Computed values

Crystal & Space group & Theory & Remark & net spin moment [μB/atom] \\
\hline
Mn$_3$NCl$_3$ & Pm$\bar{3}$m & DFT (PBEsol) & - & 1.99 \\
SrGe$_2$B$_2$O$_8$ & Pnma & DFT (r2SCAN) & - & 0.00 \\
cadmium zinc vanadium oxide (CdZnV$_4$O$_{12}$) & P$\bar{1}$ & DFT (r2SCAN) & - & 0.00 \\
radium platinum oxide (RaPt$_2$O$_4$) & I4$_1$/a & DFT (r2SCAN) & - & 0.00 \\
calcium telluride (CaTe$_3$) & P4/mmm & DFT (PBEsol) & - & 0.00 \\
PdCs$_2$ICl$_5$ & I4mm & r²SCAN+rVV10 & - & 0.00 \\
NaLaCoO3 & P4/mmm & r²SCAN+U & - & 0.18 \\
Cs2AgMoCl6 & R3 & r²SCAN+U+rVV10 & the magnetic order is undecided & 0.10 \\
PBr$_3$ & Pnma & r²SCAN+D4 & - & 0.00 \\
Hf$_3$O$_4$S$_2$ & P$\bar{3}$m1 & r²SCAN+rVV10 & - & 0.00 \\
RbCuCl2 & R-3m & r²SCAN+rVV10 & - & 0.00 \\
BaBF$_5$ & P3 & r²SCAN+rVV10 & - & 0.00 \\
ScCoSi2 & Pnma & DFT (r2SCAN) & - & 0.00 \\
ScBe2C2 & P-3m1 & DFT (r2SCAN) & - & 0.00 \\
CaPbF6 & Fm-3m & r²SCAN+rVV10 & - & 0.00 \\
InO$_3$H$_3$ & R$\bar{3}$ & DFT (r2SCAN) & - & 0.00 \\